Computed values

Task: estimate the r²SCAN+D3(BJ) result for RbNaHg2Br6 (R-3, #148).
Answer: formation enthalpy -1.2 eV per atom